Calculated properties

WIr₃ [Pm3̄m] by r2SCAN => density of states within about 0.2 eV of the Fermi energy 0.662 states/eV per atom, mean carrier speed at the Fermi energy 4.757 10⁵ m/s
RhPdZnAl [P4mm], P = 6 GPa by HSE06 => frequency of the lowest Γ-point optical mode (negative values denote imaginary frequencies) 132.3 1/cm